Calculated properties

Q: What does r2SCAN+rVV10 give for Ti3InSe6 (space group R-3, #148)?
A: The selenium 4p band centre (filled states only, Fermi level at zero) is -3.38 eV.

Q: What does r²SCAN give for RuNiFeV (space group Pmmm, #47)?
A: The shortest Fe–Ni distance is 2.53 Å and the shortest V–Ru distance is 2.53 Å.